Calculated properties

r2SCAN meta-GGA run on La2MnNiO6 (P21/c) finished: cell volume (Z = 2) = 231.5 Å³